{"compound": "MgZn7O8", "space_group": "P3m1", "method": "DFT-r2SCAN", "vibrational Helmholtz free energy at 50 K [meV/atom]": 61, "vibrational Helmholtz free energy at 100 K [meV/atom]": 59, "vibrational Helmholtz free energy at 200 K [meV/atom]": 49, "vibrational Helmholtz free energy at 298 K [meV/atom]": 31, "vibrational Helmholtz free energy at 600 K [meV/atom]": -61, "vibrational Helmholtz free energy at 1000 K [meV/atom]": -240}
{"compound": "MnMoTeO6", "space_group": "P21212, orthorhombic", "method": "r2SCAN+U+rVV10", "vibrational Helmholtz free energy at 50 K [meV/atom]": 66, "vibrational Helmholtz free energy at 100 K [meV/atom]": 64, "vibrational Helmholtz free energy at 200 K [meV/atom]": 53, "vibrational Helmholtz free energy at 298 K [meV/atom]": 34, "vibrational Helmholtz free energy at 600 K [meV/atom]": -61, "vibrational Helmholtz free energy at 1000 K [meV/atom]": -240}